Computed values

At the PBEsol level, Al₂CO (R-3m, no. 166) shows a m_e* of 0.28 m_e.